We ran DFT-r2SCAN on AgZn2BO4 (space group I-42m) and found that its in-plane (ab) hole effective mass is 1.1 m_e and its m*h,∥c is 7.4 m_e. We ran DFT-r2SCAN on PtSi3As2 (space group P1) and found that its hole effective mass at 17° from [101] is 0.16 m_e, its hole effective mass at 19° from [1−10] is 0.62 m_e and its hole effective mass at 18° from [11−1] is 0.78 m_e.